Calculated properties

| crystal | functional | remark | result |
|---|---|---|---|
| Si–Ca–Al–O–N glass (22.7 at.% Si, 8.7 at.% Ca, 8.3 at.% Al, 47.6 at.% O and 12.7 at.% N) | r²SCAN+rVV10 | a learned potential made the glass; this method failed its lab check; its conductivities tend to be low | Allen-Feldman thermal conductivity (600 K) 1.15 W/(m K) |
| amorphous Ge13Se55Te32 | r²SCAN+rVV10 | a learned potential made the glass; this method failed its lab check; its conductivities tend to be low | Allen-Feldman thermal conductivity (600 K) 0.132 W/(m K) |
| Al–Si–Hf–O–N glass (23.6 at.% Al, 10.9 at.% Si, 7.6 at.% Hf, 29 at.% O and 29 at.% N) | r²SCAN+rVV10 | a learned potential made the glass; this method failed its lab check; its conductivities tend to be low | Allen-Feldman thermal conductivity (100 K) 0.378 W/(m K); Allen-Feldman thermal conductivity (150 K) 0.595 W/(m K); Allen-Feldman thermal conductivity (200 K) 0.766 W/(m K); Allen-Feldman thermal conductivity (250 K) 0.894 W/(m K); Allen-Feldman thermal conductivity (400 K) 1.12 W/(m K); Allen-Feldman thermal conductivity (500 K) 1.19 W/(m K) |